| compound | symmetry | theory | range-separation parameter of the model dielectric function [Å⁻¹] |
|---|---|---|---|
| ordered Mg0.75Zn0.25Te | P-43m | a fit to the RPA's screening (on r2SCAN's bands) | 1.11 |
| baddeleyite-type niobium oxynitride | - | a fit to the RPA's screening (on r2SCAN's bands) | 1.49 |
| SbS2 | P2_1 | a fit to the RPA's screening (on r2SCAN's bands) | 1.24 |
| Ga6Ca5O14 | Cmc2_1 | a fit to the RPA's screening (on r2SCAN's bands) | 1.37 |
| CuAu-ordered Ga0.5Al0.5As | P-4m2 | a fit to the RPA's screening (on r2SCAN's bands) | 1.19 |
| AlCd2LiTe4 | Pmn2_1 | a fit to the RPA's screening (on r2SCAN's bands) | 1.12 |
| ordered Ba0.5Sr0.5O | R-3m | a fit to the RPA's screening (on r2SCAN's bands) | 1.36 |
| Sc2Ti2O7 | C2/m | a fit to the RPA's screening (on r2SCAN's bands) | 1.37 |